r2SCAN+rVV10 run on P-3m1 Pr2O2S(0001) on Pm-3m BaSnO3(100) finished: ideal work of separation (W_sep) = 1.49 J m⁻², closest atomic contact across the interface = 2.00 Å, interface dipole potential step ΔV = 0.00871 eV
r2SCAN+rVV10 run on orthorhombic Ir3Si4(100) covered by trigonal Ta2C(01-11) finished: ideal work of separation (W_sep) = 3.58 J m⁻², closest atomic contact across the interface = 2.15 Å, work function of Ta2C minus that of Ir3Si4 = 0.0571 eV
r2SCAN+rVV10 run on monoclinic InTaO4(010) covered by cubic FeNi3(100) (remark: this method failed a lab check: work of separation) finished: ideal work of separation (W_sep) = 2.02 J m⁻²
r2SCAN+rVV10 run on hexagonal TlInS2(10-12) covered by rhombohedral NaInSe2(10-14) finished: ideal work of separation (W_sep) = 0.42 J m⁻², closest atomic contact across the interface = 2.80 Å, interface dipole potential step ΔV = -0.34 eV
r2SCAN+rVV10 run on rhombohedral KNdTe2(0001) covered by cubic PbTe(111) finished: ideal work of separation (W_sep) = 0.839 J m⁻², closest atomic contact across the interface = 3.39 Å, interface dipole potential step ΔV = 2.68 eV
r2SCAN+rVV10 run on mullite-type Bi2Al4O9(001) covered by cubic K2Se(110) finished: ideal work of separation (W_sep) = 0.41 J m⁻², closest atomic contact across the interface = 2.59 Å, interface dipole potential step ΔV = -0.38 eV
r2SCAN+rVV10 run on monoclinic In2Ge2O7(110) covered by trigonal Te(10-10) finished: ideal work of separation (W_sep) = 0.337 J m⁻², closest atomic contact across the interface = 2.70 Å, interface dipole potential step ΔV = -0.580 eV
r2SCAN+rVV10 run on Fm-3m InTe(110) on P63/mmc BaAgP(10-12), fit 4 (remark: this method failed a lab check: work of separation) finished: ideal work of separation (W_sep) = 1.09 J m⁻²
r2SCAN+rVV10 run on tetragonal MnF2(100) covered by cubic Fe3O4(110) (remark: this method failed a lab check: work of separation) finished: ideal work of separation (W_sep) = 0.968 J m⁻²
r2SCAN+rVV10 run on TiAl(101) bonded to Ta2Si(101) finished: separation work = 3.89 J m⁻², work of adhesion (limited to the metal's work of cohesion) = 3.89 J m⁻², Young–Dupré contact angle = 26 deg, equilibrium interfacial distance d0 = 1.98 Å
r2SCAN+rVV10 run on cubic Mg3NF3(100) covered by trigonal Ag2BaS2(10-11) finished: ideal work of separation (W_sep) = 0.906 J m⁻², closest atomic contact across the interface = 2.55 Å, interface dipole potential step ΔV = 0.813 eV
r2SCAN+rVV10 run on orthorhombic NiSi(011) covered by hexagonal Hf(10-10) finished: ideal work of separation (W_sep) = 5.34 J m⁻², closest atomic contact across the interface = 2.66 Å, work function of Hf minus that of NiSi = -0.751 eV